Calculations on cesium beryllium phosphate (CsBePO4) in Pnma with r2SCAN yield a Cs 5p PDOS per atom integrated over occupied states of 5.9, a mean energy of the filled cesium 5p states measured from the valence band edge of -6.30 eV, a P 3p PDOS per atom integrated over occupied states of 1.1, a mean energy of the filled phosphorus 3p states measured from the valence band edge of -5.42 eV, an O 2p PDOS per atom integrated over occupied states of 5.1 and a mean energy of the filled oxygen 2p states measured from the valence band edge of -2.88 eV.
With r2SCAN, we obtain for Pd13P2 (palladium phosphide) in P-1 a Pd 4d PDOS per atom integrated over occupied states of 9.3, an occupied Pd 4d band centre relative to EF of -2.70 eV, a P 3p PDOS per atom integrated over occupied states of 3.2 and an occupied P 3p band centre relative to EF of -5.86 eV.
With r2SCAN, we obtain for Sr2Ni5Si4 in C2/m a Ni 3d PDOS per atom integrated over occupied states of 8.9, an occupied Ni 3d band centre relative to EF of -2.40 eV, a Si 3p PDOS per atom integrated over occupied states of 3.3 and an occupied Si 3p band centre relative to EF of -3.32 eV.
With r2SCAN, we obtain for Sc4Te3Se in Cmmm a Sc 3d PDOS per atom integrated over occupied states of 2.0, an occupied Sc 3d band centre relative to EF of -2.77 eV, a Te 5s PDOS per atom integrated over occupied states of 1.7, an occupied Te 5s band centre relative to EF of -12.73 eV, a Te 5p PDOS per atom integrated over occupied states of 4.7 and an occupied Te 5p band centre relative to EF of -4.35 eV.
With r2SCAN, we obtain for BiPtGaO6 (bismuth platinum gallium oxide) in P-31c a Bi 6s PDOS per atom integrated over occupied states of 1.2, an occupied Bi 6s band centre relative to EF of -9.72 eV, a Bi 6p PDOS per atom integrated over occupied states of 1.1, an occupied Bi 6p band centre relative to EF of -5.13 eV, a Pt 5d PDOS per atom integrated over occupied states of 7.5 and an occupied Pt 5d band centre relative to EF of -4.10 eV.
Calculations on Ba2EuBiO6 (barium europium bismuth oxide) in P-1 with r2SCAN yield a Bi 6s PDOS per atom integrated over occupied states of 1.0, a mean energy of the filled bismuth 6s states measured from the valence band edge of -8.74 eV, a Bi 6p PDOS per atom integrated over occupied states of 1.1, a mean energy of the filled bismuth 6p states measured from the valence band edge of -4.14 eV, an O 2p PDOS per atom integrated over occupied states of 5.1 and a mean energy of the filled oxygen 2p states measured from the valence band edge of -2.03 eV.
With r2SCAN, we obtain for La2MgCu4Si3 (lanthanum magnesium copper silicide) in P-4m2 a La 5d PDOS per atom integrated over occupied states of 2.5, an occupied La 5d band centre relative to EF of -2.44 eV, a La 4f PDOS per atom integrated over occupied states of 0.2, an occupied La 4f band centre relative to EF of -1.91 eV, a Cu 3d PDOS per atom integrated over occupied states of 9.7 and an occupied Cu 3d band centre relative to EF of -3.45 eV.
With r2SCAN, we obtain for Ni5CuAl2 intermetallic in I4/mmm a Ni 3d PDOS per atom integrated over occupied states of 8.9, an occupied Ni 3d band centre relative to EF of -1.86 eV, a Cu 3d PDOS per atom integrated over occupied states of 9.7, an occupied Cu 3d band centre relative to EF of -3.32 eV, an Al 3p PDOS per atom integrated over occupied states of 2.4 and an occupied Al 3p band centre relative to EF of -4.32 eV.
Calculations on γ-tungsten trioxide with r2SCAN yield a W 5d PDOS per atom integrated over occupied states of 3.0, a mean energy of the filled tungsten 5d states measured from the valence band edge of -4.30 eV, an O 2p PDOS per atom integrated over occupied states of 4.8 and a mean energy of the filled oxygen 2p states measured from the valence band edge of -2.64 eV.
Calculations on La2CrGa6 intermetallic in Fm-3m with r2SCAN yield a Ga 4s PDOS per atom integrated over occupied states of 1.1, an occupied Ga 4s band centre relative to EF of -5.96 eV, a Ga 4p PDOS per atom integrated over occupied states of 2.0 and an occupied Ga 4p band centre relative to EF of -2.72 eV.
Calculations on Ba4O3 in R-3m with r2SCAN+rVV10 yield a Ba 5p PDOS per atom integrated over occupied states of 5.8, an occupied Ba 5p band centre relative to EF of -14.21 eV, an O 2p PDOS per atom integrated over occupied states of 5.3 and an occupied O 2p band centre relative to EF of -4.18 eV.
Calculations on ordered TaTe1.5Se0.5 in P-6m2 with r2SCAN+rVV10 yield a Se 4p PDOS per atom integrated over occupied states of 4.4 and an occupied Se 4p band centre relative to EF of -3.28 eV.
Calculations on Mg2CrI6 (magnesium chromium iodide) in C2/m with r2SCAN+U+rVV10 yield a Cr 3d PDOS per atom integrated over occupied states of 4.7, a mean energy of the filled chromium 3d states measured from the valence band edge of -1.94 eV, an I 5p PDOS per atom integrated over occupied states of 5.5 and a mean energy of the filled iodine 5p states measured from the valence band edge of -2.72 eV.
With r2SCAN, we obtain for La2Rh3Ge5 (lanthanum rhodium germanide) in Ibam a Ge 4s PDOS per atom integrated over occupied states of 1.4, an occupied Ge 4s band centre relative to EF of -8.86 eV, a Ge 4p PDOS per atom integrated over occupied states of 2.7 and an occupied Ge 4p band centre relative to EF of -3.36 eV.
With r2SCAN, we obtain for Ba8PdSn2 intermetallic in C2/m a Ba 5p PDOS per atom integrated over occupied states of 6.0, an occupied Ba 5p band centre relative to EF of -14.62 eV, a Pd 4d PDOS per atom integrated over occupied states of 9.7, an occupied Pd 4d band centre relative to EF of -2.57 eV, a Sn 5s PDOS per atom integrated over occupied states of 1.8 and an occupied Sn 5s band centre relative to EF of -6.80 eV.
With r2SCAN, we obtain for Ba5Ag6 intermetallic in Cmmm a Ba 5p PDOS per atom integrated over occupied states of 6.0, an occupied Ba 5p band centre relative to EF of -14.42 eV, an Ag 4d PDOS per atom integrated over occupied states of 9.9 and an occupied Ag 4d band centre relative to EF of -4.92 eV.
With r2SCAN+rVV10, we obtain for Sr6Bi2NS in Fm-3m a S 3p PDOS per atom integrated over occupied states of 5.4 and an occupied S 3p band centre relative to EF of -5.22 eV.
Calculations on La3CuSiSe7 in P63 with r2SCAN+rVV10 yield a La 5d PDOS per atom integrated over occupied states of 1.8, a La 4f PDOS per atom integrated over occupied states of 0.2, a mean energy of the filled lanthanum 4f states measured from the valence band edge of -1.39 eV, a Cu 3d PDOS per atom integrated over occupied states of 9.7, a mean energy of the filled copper 3d states measured from the valence band edge of -1.57 eV and a Si 3p PDOS per atom integrated over occupied states of 2.3.
With r2SCAN, we obtain for Y3RhPt2Sn3 in P-62m an Y 4d PDOS per atom integrated over occupied states of 2.1, an occupied Y 4d band centre relative to EF of -2.69 eV, a Rh 4d PDOS per atom integrated over occupied states of 8.4, an occupied Rh 4d band centre relative to EF of -2.61 eV, a Pt 5d PDOS per atom integrated over occupied states of 9.0 and an occupied Pt 5d band centre relative to EF of -3.54 eV.
With r2SCAN+rVV10, we obtain for C11H12N2OS in P-1 a C 2p PDOS per atom integrated over occupied states of 2.8, a mean energy of the filled carbon 2p states measured from the valence band edge of -4.89 eV, a H 1s PDOS per atom integrated over occupied states of 0.7, a mean energy of the filled hydrogen 1s states measured from the valence band edge of -5.45 eV, an O 2p PDOS per atom integrated over occupied states of 4.6 and a mean energy of the filled oxygen 2p states measured from the valence band edge of -3.53 eV.
With r2SCAN, we obtain for Sc3MnIr4 in P4/mmm a Sc 3d PDOS per atom integrated over occupied states of 1.9, an occupied Sc 3d band centre relative to EF of -2.82 eV, a Mn 3d PDOS per atom integrated over occupied states of 5.5, an occupied Mn 3d band centre relative to EF of -2.90 eV, an Ir 5d PDOS per atom integrated over occupied states of 8.1 and an occupied Ir 5d band centre relative to EF of -2.92 eV.
With r2SCAN+U, we obtain for SrNi2O4 in P21/m a Ni 3d PDOS per atom integrated over occupied states of 8.1, a mean energy of the filled nickel 3d states measured from the valence band edge of -3.80 eV, an O 2p PDOS per atom integrated over occupied states of 5.1 and a mean energy of the filled oxygen 2p states measured from the valence band edge of -3.42 eV.
With r2SCAN+rVV10, we obtain for C17H15N2O3P in P-1 an O 2p PDOS per atom integrated over occupied states of 4.6, a mean energy of the filled oxygen 2p states measured from the valence band edge of -3.29 eV, a N 2p PDOS per atom integrated over occupied states of 3.8 and a mean energy of the filled nitrogen 2p states measured from the valence band edge of -5.12 eV.
With r2SCAN, we obtain for MgScGaS4 (magnesium scandium gallium sulfide) in Imma a Sc 3d PDOS per atom integrated over occupied states of 1.6, a Ga 4s PDOS per atom integrated over occupied states of 0.9, a mean energy of the filled gallium 4s states measured from the valence band edge of -7.76 eV, a Ga 4p PDOS per atom integrated over occupied states of 1.6, a S 3p PDOS per atom integrated over occupied states of 4.9 and a mean energy of the filled sulfur 3p states measured from the valence band edge of -2.15 eV.